Calculations on trigonal Ce6CdSi2S14 in P3 with DFT (r2SCAN) yield a Cd-site Vzz of 0.91 ×10²¹ V/m² and a ηQ(Cd) of 0.00.

With DFT (r2SCAN), we obtain for InGa4P5 in I-4m2 a wavenumber of the lowest-lying optical phonon at the Brillouin zone centre (negative if imaginary) of 65.87 cm-1.